Computed values

According to PBEsol, hexagonal Fe3In (space group P6_3/mmc, no. 194) (120-degree spin ordering) has a density of states within about 0.2 eV of the Fermi level of 1.406 states/eV per atom, a largest spin moment on one atom of 1.998 μB and an energy relative to the parallel start of 277.7 meV per Fe atom.